Task: estimate the PBEsol result for VIr$_2$RuO$_8$ (Cmm2) (remark: another spin order may be lower).
Answer: net magnetisation 0.56 μB per formula unit

Q: What does r2SCAN give for GaAlI4 (C2/c)?
A: The net magnetisation is 0.00 μB per formula unit.

Q: What does r2SCAN give for HfY$_6$GdSi$_8$O$_{28}$ (P1) (remark: the magnetic order is undecided)?
A: The net magnetisation is 6.00 μB per formula unit.

Q: What does HSE06 give for SbSiTe3 (R-3)?
A: The net magnetisation is 0.00 μB per formula unit.

Q: What does r2SCAN give for Ga$_4$FeLaGe$_2$ (P4/mmm)?
A: The net magnetisation is 0.00 μB per formula unit.

Q: What does PBE give for NiCO3 (R-3c) (remark: not the ground state)?
A: The net magnetisation is 2.0 μB per formula unit.

Task: estimate the r2SCAN+rVV10 result for HgAsP (I2$_1$2$_1$2$_1$).
Answer: net magnetisation 0.00 μB per formula unit

Task: estimate the r2SCAN+rVV10 result for Co$_2$LaAs$_3$ (Pbcm).
Answer: net magnetisation 0.00 μB per formula unit

Task: estimate the r2SCAN+U result for TbCrO4 (I41/amd) (remark: 4f moments left out).
Answer: net magnetisation 1.00 μB per formula unit

Task: estimate the r2SCAN+rVV10 result for Tl2OsBr4Cl2 (C2/m).
Answer: net magnetisation 0.00 μB per formula unit

Task: estimate the optB88-vdW result for CrScNa$_2$O$_4$ (P2/m) (remark: another spin order may be lower).
Answer: net magnetisation 3.00 μB per formula unit

Task: estimate the r2SCAN result for PtVTa$_5$Sb (Pmm2) (remark: another spin order may be lower).
Answer: net magnetisation 2.14 μB per formula unit

Q: What does r2SCAN give for KTaOBr4 (C2)?
A: The net magnetisation is 0.00 μB per formula unit.

Q: What does r2SCAN give for In$_2$NbTi$_3$C$_2$ (P3m1)?
A: The net magnetisation is 0.00 μB per formula unit.

Task: estimate the r2SCAN result for LuPdAl (P-62m).
Answer: net magnetisation 0.00 μB per formula unit

Task: estimate the r2SCAN result for Co$_3$VTi$_4$ (Pmmm).
Answer: net magnetisation 0.01 μB per formula unit

Task: estimate the PBE result for Fe$_4$U$_3$Ge$_4$ (Immm).
Answer: net magnetisation 0.66 μB per formula unit

Task: estimate the r2SCAN result for Al$_3$Os (P4$_2$/mnm).
Answer: net magnetisation 0.00 μB per formula unit

Task: estimate the r2SCAN+rVV10 result for AuO (C2/m).
Answer: net magnetisation 0.00 μB per formula unit

Q: What does HSE06 give for ZnCuGeSi$_2$As$_5$ (Cm)?
A: The net magnetisation is 0.00 μB per formula unit.

Task: estimate the r2SCAN+U result for V$_3$Zr$_2$F$_{15}$ (P2/m).
Answer: net magnetisation 0.00 μB per formula unit

Q: What does r2SCAN give for TaRuP (F-43m)?
A: The net magnetisation is 0.00 μB per formula unit.

Q: What does vdW-DF3-opt2 give for Tc$_2$HgO$_8$ (P$\bar{3}$)?
A: The net magnetisation is 0.00 μB per formula unit.

Q: What does PBE give for SrTi2Si2 (P-3m1) (remark: another spin order may be lower)?
A: The net magnetisation is 1.88 μB per formula unit.

Q: What does r2SCAN give for Al$_3$Mn (Cmcm)?
A: The net magnetisation is 0.00 μB per formula unit.

Task: estimate the revPBE result for VWO$_4$ (Cmmm).
Answer: net magnetisation 2.20 μB per formula unit

Task: estimate the r2SCAN+rVV10 result for La3GaP4 (R3m).
Answer: net magnetisation 0.00 μB per formula unit

Task: estimate the HSE06 result for Ga$_2$Sr$_3$N$_4$ (Pnna).
Answer: net magnetisation 0.00 μB per formula unit

Q: What does r2SCAN+U give for ScMn$_2$NaO$_4$ (Cmmm)?
A: The net magnetisation is 0.00 μB per formula unit.

Task: estimate the r2SCAN result for Ag3Sn2Ge3P6 (I-43m).
Answer: net magnetisation 0.00 μB per formula unit

Task: estimate the r2SCAN+rVV10 result for Co$_2$YSi$_2$ (I4/mmm).
Answer: net magnetisation 0.00 μB per formula unit

Q: What does revPBE give for MnCoS (P-43m) (remark: another spin order may be lower)?
A: The net magnetisation is 3.51 μB per formula unit.